PET-MAD-S 1.6 (machine-learned potential) predicts that Ba2Zn4AlGaIn2 (space group Amm2) has a lowest zone-center optical phonon frequency (negative if imaginary) of 26.34 cm^-1.
r²SCAN+rVV10 predicts that MgSe(100) (Fm-3m) with a Hf5Te4(110) (I4/m) overlayer has a closest atomic contact across the interface of 2.91 Å and an interface dipole of 0.53 eV.
r2SCAN meta-GGA gives Ru2Si (space group P-62m, #189) (at the lattice parameters of Pd2Si) a magnetization M of 0.27 Bohr magnetons per atom.
r2SCAN meta-GGA gives Cr2Sc2CSi2 (space group C2/m, #12) (at 16 gigapascals) a longest Cr–neighbour distance in the first coordination sphere of 1.840 Å and a relative change in volume ΔV/V0 of -8.280 %.
r²SCAN+rVV10 gives CuK2Cs3P2 (space group R-3m, #166) a number of 3p electrons per phosphorus atom in filled states of 4.7 and a VBM-referenced center of mass of the occupied P 3p partial DOS of -1.00 eV.
optPBE-vdW gives the (100) surface plane of ordered InP0.6Sb0.4 (space group C2, #5) (19.4 Å thick layer) a surface electron affinity of 3.79 eV.
DFT (PBEsol) predicts that RhCoMnHf (space group F-43m, #216) has a compression modulus of 185 GPa.
DD-RSH-CAM predicts that C on O's site in Li2Pt(IO3)6 (space group P3) (site 3d at 0.53 0.39 0.32) has a (+2/0) CTL above the VBM of 2.45 eV, a (+2/0) CTL below the CBM of 2.46 eV, an acceptor ionization energy (0/-1) of 3.66 eV, a (0/-1) CTL below the CBM of 1.24 eV, a (-1/-2) CTL above the VBM of 3.98 eV and a (-1/-2) CTL below the CBM of 0.93 eV.
DFT (PBEsol) gives the (11-20) surface plane of GeSi3C (space group R-3m, #166) (3.6 Å thick layer) (remark: doubtful) a N(E) within ~0.2 eV of EF of 0.516 states/eV per atom.
r²SCAN+rVV10 predicts that BiSn2Ca (space group P4/mmm, #123) has a DOS at the Fermi level of 0.57 per eV per atom.
r²SCAN+rVV10 gives CdPdCl4 (space group P21/c) a mean atomic volume of 23.3 Å3/atom.
HSE06+SOC predicts that InBiS3 (space group P21/m, #11) has a 900 K intrinsic carrier concentration of 3e+16 cm^-3.
r²SCAN+SOC gives SnAlCuSe4 (space group Imma, #74) a hole-band spin splitting of 0.00 meV, a valence-band linear Rashba/Dresselhaus spin-splitting coefficient of 0.00 eV Å, a conduction-electron spin splitting of 0.00 meV and a spin-splitting parameter α of the conduction band of 0.00 eV Å.
r²SCAN+rVV10 with HSE06 band edges predicts that the ScSi(001) (Cmcm)/TeO2(100) (P41212) interface (remark: this method failed a lab check: a barrier's change between two metals on one substrate) has an electron Schottky barrier of 0.98 eV and a hole Schottky barrier of 3.14 eV.
r2SCAN meta-GGA gives the (100) surface plane of Al2ScY (space group P4/mmm, #123) (top layer 2 Al, then YSc and, on the other side, top layer YSc, then 2 Al) a mean surface energy γ of 1.51 J/m^2 and an average tensile surface stress (τ11 + τ22)/2 of 0.9 N/m.
HSE06 hybrid DFT predicts that YTiN2 (space group R-3m) (on the lattice of YHfN2) has a N(E) within ~0.2 eV of EF of 0.295 states/eV per atom and a Fermi-surface average of vF of 6.306 10⁵ m/s.
r²SCAN+rVV10 predicts that the (100) surface plane of orthorhombic Sb2Se3 (space group Pnma, #62) (top layer Se, then Sb) has a γ_surf of 0.22 J/m^2.
r²SCAN+U gives IrMnZnO6 (space group P-31c, #163) a bulk-to-shear modulus ratio of 2.24, a longitudinal elastic wave velocity (vl) of 5.85 km/s, a shear sound velocity of 3.09 km/s, a mean sound speed of 3.46 km/s, a TD of 471 K and a κ_min of 1.4 W/mK.
r2SCAN meta-GGA gives VLiO3 (space group P21/c, #14) (remark: without LO-TO splitting) a highest phonon wavenumber at q = 0 (without LO–TO splitting) of 1038 cm^-1.
r²SCAN+rVV10 gives Y4PtAuSe2 (space group P2/m) a mean atomic volume of 24.5 Å3/atom.
PET-MAD-S 1.6+D3(BJ) (machine-learned potential) gives ordered In0.5Ga0.5Sb (space group I-42d, #122) (remark: without LO-TO splitting) a highest phonon wavenumber at q = 0 (without LO–TO splitting) of 215 cm^-1.
HSE06 hybrid DFT gives MgGeSe2 (space group P-3m1) a mean atomic volume of 21.8 Å3/atom.
r2SCAN meta-GGA predicts that NpP4S12 (space group I41/a, #88) has a F_vib including zero-point energy at 50 K of 49 meV per atom, a F_vib including zero-point energy at 100 K of 46 meV per atom, a F_vib including zero-point energy at 200 K of 30 meV per atom, a F_vib including zero-point energy at 298 K of 5 meV per atom, a F_vib including zero-point energy at 600 K of -110 meV per atom and a F_vib including zero-point energy at 1000 K of -319 meV per atom.
r2SCAN meta-GGA predicts that AuPt5Mg6 (space group Cmmm, #65) has an ε″ (interband, 3 eV) of 9.5 and an ε″ (interband, 5 eV) of 4.6.